Computed values

At the r2SCAN level, Sr5Rh2Bi (I4/mcm, tetragonal) shows a computed band gap Eg of 0.00 eV.